Values from experiment

According to lab measurements, I (298 K) has a standard entropy of 7 k_B per atom.